Calculations on Ca6As2PCl3 (C2/m) with r²SCAN+rVV10 yield a minimum calcium–phosphorus bond distance d_min of 2.81 Å, a minimum calcium–arsenic bond distance d_min of 2.86 Å and a minimum calcium–chlorine bond distance d_min of 3.04 Å.
Calculations on Cs₂RbAmF₆ (#166) with DFT-r2SCAN yield a minimum americium–fluorine bond distance d_min of 2.27 Å, a minimum rubidium–fluorine bond distance d_min of 2.71 Å and a minimum cesium–fluorine bond distance d_min of 3.06 Å.
With r²SCAN+rVV10, we obtain for Bi₇IrBr₁₂ (#166) a minimum bismuth–iridium bond distance d_min of 2.69 Å and a minimum bismuth–bromine bond distance d_min of 2.88 Å.
With DFT-r2SCAN, we obtain for AgW3O9F (Cc) a minimum tungsten–oxygen bond distance d_min of 1.72 Å, a minimum tungsten–fluorine bond distance d_min of 1.99 Å and a minimum silver–oxygen bond distance d_min of 2.13 Å.
With DFT-r2SCAN, we obtain for MgCuAu₄ (#12) a minimum copper–gold bond distance d_min of 2.71 Å and a minimum magnesium–gold bond distance d_min of 2.77 Å.
With DFT-r2SCAN, we obtain for Dy2OSeF2 (P63/m) a minimum dysprosium–oxygen bond distance d_min of 2.25 Å, a minimum dysprosium–fluorine bond distance d_min of 2.34 Å and a minimum dysprosium–selenium bond distance d_min of 3.01 Å.
Calculations on Zr₄Ni (#12) with DFT-r2SCAN yield a minimum zirconium–nickel bond distance d_min of 2.73 Å.
Calculations on BaHgGeSe₄ (#40) with r²SCAN+rVV10 yield a minimum germanium–selenium bond distance d_min of 2.32 Å, a minimum mercury–selenium bond distance d_min of 2.55 Å and a minimum barium–selenium bond distance d_min of 3.32 Å.
With r²SCAN+rVV10, we obtain for NaAgHgBr₄ (#74) a minimum mercury–bromine bond distance d_min of 2.65 Å, a minimum silver–bromine bond distance d_min of 2.82 Å and a minimum sodium–bromine bond distance d_min of 2.90 Å.
Calculations on AgTeSe₂ (#31) with r²SCAN+rVV10 yield a minimum tellurium–selenium bond distance d_min of 2.47 Å and a minimum silver–selenium bond distance d_min of 2.56 Å.
Calculations on BaScIrO₆ (#149) with DFT-r2SCAN yield a minimum iridium–oxygen bond distance d_min of 1.90 Å, a minimum scandium–oxygen bond distance d_min of 2.09 Å and a minimum barium–oxygen bond distance d_min of 2.69 Å.
Calculations on TbDyS₂Cl₂ (#25) with r²SCAN+rVV10 yield a minimum dysprosium–chlorine bond distance d_min of 2.66 Å, a minimum terbium–chlorine bond distance d_min of 2.67 Å, a minimum dysprosium–sulfur bond distance d_min of 2.71 Å and a minimum terbium–sulfur bond distance d_min of 2.71 Å.